Calculated properties

triclinic ordered In₀.₂₅Ga₁.₇₅O₃ (No. 2) / r2SCAN meta-GGA / vibrational entropy (50 K) 4.0 J/(mol K) / vibrational entropy (100 K) 19.0 J/(mol K) / vibrational entropy (200 K) 55.5 J/(mol K) / vibrational entropy (298 K) 88.5 J/(mol K) / vibrational entropy (600 K) 161.5 J/(mol K) / vibrational entropy (1000 K) 222.0 J/(mol K)
amorphous Si₀.₈₇Al₀.₁₃O₀.₁₈N₁.₁₇ / r²SCAN+rVV10 (remark: a learned potential made the glass) / vibrational entropy at 300 K 1.24 k_B per atom / zero-point energy 109 meV/atom
rhombohedral BiScSe₃ (No. 160) / r²SCAN+rVV10 / isochoric heat capacity (50 K) 50.0 J/(mol K) / isochoric heat capacity (100 K) 91.0 J/(mol K) / isochoric heat capacity (200 K) 114.0 J/(mol K) / isochoric heat capacity (298 K) 119.5 J/(mol K) / isochoric heat capacity (600 K) 123.5 J/(mol K) / isochoric heat capacity (1000 K) 124.5 J/(mol K)
triclinic LaHfO₂(AsO₄) (No. 2) / PET-MAD, harmonic, at constant volume, on a structure that the potential relaxed and DFT didn't / harmonic heat capacity at 298 K by a learned potential 169.2 J/(mol K)
tetragonal Sc₂MgGe₂ (No. 127) / r²SCAN, harmonic, at constant volume / harmonic heat capacity at 298 K by r2SCAN 115.5 J/(mol K)
rhombohedral Rb₂Cd(SeO₃)₂ (No. 166) / r2SCAN meta-GGA / vibrational entropy (50 K) 43 J/(mol K) / vibrational entropy (100 K) 120 J/(mol K) / vibrational entropy (200 K) 235 J/(mol K) / vibrational entropy (298 K) 320 J/(mol K) / vibrational entropy (600 K) 490 J/(mol K) / vibrational entropy (1000 K) 624 J/(mol K)
orthorhombic TaPdB (No. 63) / r2SCAN meta-GGA / energy above hull 0.0 meV/atom / cohesive energy 6.75 eV/atom / states at Fermi level 0.34 per eV per atom / unenhanced Sommerfeld coefficient 2.43 mJ/(mol K²) / density 13.35 g/cm³ / formation energy with spin-orbit coupling -0.669 eV/atom
orthorhombic Ti₄Fe₃Co (No. 47) / r2SCAN meta-GGA / energy above hull 9 meV/atom / cohesive energy 4.95 eV/atom / states at Fermi level 0.44 per eV per atom / unenhanced Sommerfeld coefficient 8.32 mJ/(mol K²) / density 6.64 g/cm³
Zr7Co2Pt2 (Imm2) / r2SCAN meta-GGA / energy above hull 98 meV/atom / cohesive energy 5.99 eV/atom / states at Fermi level 0.97 per eV per atom / unenhanced Sommerfeld coefficient 25.1 mJ/(mol K²) / density 8.81 g/cm³ / formation energy with spin-orbit coupling -0.470 eV/atom
tetragonal Ti₄FeZn₃ (No. 123) / r2SCAN meta-GGA / energy above hull 18 meV/atom / cohesive energy 3.71 eV/atom / states at Fermi level 0.36 per eV per atom / unenhanced Sommerfeld coefficient 6.88 mJ/(mol K²) / density 6.17 g/cm³
orthorhombic BaNi₂As₄ (No. 70) / PBEsol+DMFT at 600 K with a fixed double counting / magnetic ions' share of the states at the poorer edge of the gap by DMFT, taken as 0 if there is no gap or a wide band sets it 0.00 % / electronic heat capacity coefficient by DMFT 9.17 mJ/(mol K²)
tetragonal CaRh₂Al₂ (No. 127) / r2SCAN meta-GGA / energy above hull 88 meV/atom / cohesive energy 4.87 eV/atom / states at Fermi level 0.27 per eV per atom / unenhanced Sommerfeld coefficient 3.20 mJ/(mol K²) / density 6.18 g/cm³
trigonal La₂Au₂SnSi (No. 156) / r2SCAN meta-GGA / energy above hull 45 meV/atom / cohesive energy 4.68 eV/atom / states at Fermi level 0.34 per eV per atom / unenhanced Sommerfeld coefficient 4.74 mJ/(mol K²) / density 9.00 g/cm³ / formation energy with spin-orbit coupling -0.924 eV/atom
tetragonal YRuSb₂ (No. 129) / r2SCAN meta-GGA / energy above hull 83 meV/atom / cohesive energy 4.60 eV/atom / states at Fermi level 0.32 per eV per atom / unenhanced Sommerfeld coefficient 3.00 mJ/(mol K²) / density 7.81 g/cm³ / formation energy with spin-orbit coupling -0.721 eV/atom
orthorhombic Sc₆Co₂Al (No. 71) / r2SCAN meta-GGA / energy above hull 13 meV/atom / cohesive energy 4.38 eV/atom / states at Fermi level 0.85 per eV per atom / unenhanced Sommerfeld coefficient 18.09 mJ/(mol K²) / density 3.91 g/cm³
cubic Mn₂RhGe (No. 216) / r2SCAN meta-GGA / energy above hull 72 meV/atom / cohesive energy 4.29 eV/atom / states at Fermi level 0.41 per eV per atom / unenhanced Sommerfeld coefficient 3.88 mJ/(mol K²) / density 8.48 g/cm³